Crystal & Space group & Theory & Log moment slope with log volume & Hydrostatic bulk modulus [GPa] \\
\hline
ordered ScIn0.8Ga0.2 & P4/mmm & r2SCAN & 0.61 & 73.7 \\
YMnRu & Imma & r2SCAN & 0.82 & 111 \\
AgBi2RuO8 & Cmmm & r2SCAN & 0.85 & 144 \\
Bi2CrSe4 & C2/m & r2SCAN+rVV10 & 0.07 & 38.7 \\
Ba2Rh4Sb3As & P-4m2 & r2SCAN & 1.77 & 94.6 \\
Hf6FeBi2 & P-62m & r2SCAN & 2.76 & 113 \\
Ti2Mn2RuIrSi2 & P-4m2 & r2SCAN & 2.12 & 250 \\
V2MoCo & P4/mmm & r2SCAN & 1.38 & 217 \\
Fe2Al3Si & Fd-3m & r2SCAN & 4.24 & 134 \\
Ti2V2Mo3 & C2/m & r2SCAN & 6.17 & 165 \\
W2Mo8Cr & C2/m & r2SCAN & 15.0 & 257 \\
V6CoPd & Pm-3 & r2SCAN & 5.76 & 210 \\
NiPt & P4/nmm & r2SCAN & 0.79 & 236 \\
Cr4GaGeC2 & P-6m2 & r2SCAN & 1.68 & 124 \\
VNiP & P-62m & r2SCAN & 3.57 & 179 \\
Cr3RuRh2 & P4/mmm & r2SCAN & 1.37 & 186 \\
Ce6Mg23Sb & Fm-3m & r2SCAN & 0.26 & 39.0 \\
Bi2FeSnO6 & P21/c & r2SCAN+U & 0.01 & 146 \\
Bi5CoFe4O15 & P1 & r2SCAN+U & 0.09 & 70.4 \\
TiMo3Mn2B4 & Amm2 & r2SCAN & 1.84 & 248 \\
BaCoAs2 & Fmm2 & r2SCAN & 2.32 & 55.6 \\
Pt2FeGa & I4/mmm & r2SCAN & 0.35 & 209 \\
CeCoGe3 & I4mm & r2SCAN & 1.09 & 103 \\
Mn3Co4Al & I4/mmm & r2SCAN & 0.35 & 201 \\
MnPd3Al4 & P4/mmm & r2SCAN & 1.18 & 142 \\
Ta4Nb3Fe & P4/mmm & r2SCAN & 2.67 & 187 \\
FeRh2Cu & P4/mmm & r2SCAN & 0.60 & 207 \\
Ni4Pd3Pt2 & C2/m & r2SCAN & 0.53 & 192 \\
V3NiRu4 & I4/mmm & r2SCAN & 6.22 & 263 \\
La10GaSi5 & C2 & r2SCAN & 3.44 & 48.1 \\
V5Sn & Cmmm & r2SCAN & 7.44 & 143 \\
NbV4Sn & F-43m & r2SCAN & 0.78 & 171 \\